formula, symmetry, functional, mean spins with what they induce (Co) [μB]
Ra2CoMoO6, Fm-3m, r²SCAN+U, 3